tetragonal TaNbVRu (P4mm) / DFT-r2SCAN / real part of the relative permittivity at 633 nm: 0.03 / imaginary dielectric function ε2(633 nm): 25
ZrCuSiAs-type LaZnAsO, substitutional F impurity at the O site / DFT-HSE06 / donor level (+/0) above Ev: 1.31 eV / donor level (+/0) below Ec: 0.00 eV
monoclinic NaLiCa2Mn2V4(PO4)6 (C2/m) / r2SCAN+U / mass per unit volume: 3.50 g cm⁻³ / decomposition energy (negative if stable): 59 meV atom⁻¹
monoclinic Na2Cu2CrTe4 (C2/m) / DFT-r2SCAN / volume per atom: 24.6 Å³/atom